First-principles data

We ran r2SCAN on RbSeO2F (Cc, no. 9) and found that its cell volume V is 369.6 Å³ and its number of atoms in the cell is 20.
We ran GFN1-xTB (tight binding) on IrRh7 (Fm-3m, no. 225) and found that its cell volume (32 atoms) is 457.8 Å³.
We ran r2SCAN on CuS2O7 (P-1) and found that its unit cell volume is 273.2 Å³, its number of formula units Z is 2 and its volume per atom is 13.66 Å³.
When TlLaSe2 (R-3m, no. 166) is calculated with PBE, the volume of the unit cell (hexagonal axes, 12 atoms) is 393.1 Å³ and the volume per atom is 32.76 Å³.
When SrRu2GeP (I4mm, no. 107) is calculated with LDA, the cell volume is 174.7 Å³ and the number of atoms in the cell is 10.
When Pt7Sb (Fm-3m, no. 225) is calculated with r²SCAN+SOC, the cell volume is 509.1 Å³ and the number of formula units Z is 4.
When Pt6SnBi (P4mm, no. 99) is calculated with r2SCAN, the conventional cell volume is 427.9 Å³, the number of atoms in the cell is 24 and the volume per atom is 17.83 Å³.
We ran r2SCAN on HfZrN2 (P6_3/mmc, no. 194) and found that its unit cell volume is 95.04 Å³ and its number of formula units Z is 2.
When Zr2NiGe (P21/m) is calculated with HSE06, the unit cell volume is 142.3 Å³ and the number of formula units Z is 2.
We ran PBE on TiGeO4 (P-4m2, no. 115) and found that its unit-cell volume (6 atoms) is 61.61 Å³.
We ran r2SCAN on La3NiRh2Sn3 (P-62m) and found that its cell volume (9 atoms) is 203.8 Å³ and its volume per atom is 22.64 Å³.
When ScHfPt6 (P4/mmm, no. 123) is calculated with PBEsol, the volume of the unit cell (Z = 1) is 124.5 Å³.
We ran r²SCAN+SOC on ThSi (Pnma, no. 62) and found that its unit cell volume is 194.6 Å³ and its number of atoms in the cell is 8.
When BaIr (P63/mmc) is calculated with r2SCAN, the cell volume V is 121.2 Å³, the number of formula units Z is 2 and the volume per atom is 30.30 Å³.
When Y4PTe3 (Pm-3m, no. 221) is calculated with SevenNet-l3i5 (machine-learned potential), the unit cell volume (Z = 1) is 222.6 Å³.
When TeO2 (C2, no. 5) is calculated with r2SCAN (remark: doubtful: it relaxed to a cell whose proportions differ from the given one's by over 8%), the volume of the unit cell is 188.8 Å³ and the number of atoms in the cell is 12.
We ran MACE-MPA-0 (machine-learned potential) on Na7SbO6 (R3, no. 146) and found that its unit-cell volume (hexagonal axes, 42 atoms) is 571.3 Å³.
We ran PET-MAD-S 1.6 (machine-learned potential) on Au3Ag4Cu2Sb3 (P3m1) and found that its cell volume (Z = 1) is 231.0 Å³.
When ZnHgTe2 (P3m1, no. 156) is calculated with r2SCAN, the unit cell volume (4 atoms) is 127.7 Å³.
When HgAl2 (Fm-3m) is calculated with HSE06, the volume of the unit cell (12 atoms) is 243.8 Å³ and the volume per atom is 20.32 Å³.
When HfPdZnSi2 (I-4m2, no. 119) is calculated with LAK, the volume of the unit cell is 156.7 Å³ and the number of formula units Z is 2.
We ran rVV10 on Hf2PdTe3Se3 (R3, no. 146) and found that its unit-cell volume (hexagonal axes, Z = 3) is 746.4 Å³ and its volume per atom is 27.64 Å³.
We ran optB88-vdW on HfSe5 (Cmcm) and found that its unit cell volume is 645.6 Å³ and its number of atoms in the cell is 24.
We ran PBEsol on Al5P2As3 (Imm2, no. 44) and found that its unit cell volume (20 atoms) is 438.9 Å³.